At the r²SCAN level, YNiAl5 (No. 63) shows a calculated density of 3.62 g/cm^3, an E_compound − E_competing phases of 239 meV atom⁻¹, a cohesive energy (E_coh) of 4.10 eV atom⁻¹ and a total density of states (TDOS) at EF of 0.50 per eV per atom.
According to r²SCAN+rVV10, Ce2Co3P2N2 (No. 107) has a calculated density of 7.60 g/cm^3, an E_compound − E_competing phases of 102 meV atom⁻¹, a cohesive energy (E_coh) of 5.56 eV atom⁻¹ and a total density of states (TDOS) at EF of 0.44 per eV per atom.
According to r²SCAN, TlBe2F5 (C2/c) has a calculated density of 4.61 g/cm^3.
According to r²SCAN+U, CuNiPtO4 (No. 74) has a calculated density of 8.31 g/cm^3 and a total density of states (TDOS) at EF of 0.414 per eV per atom.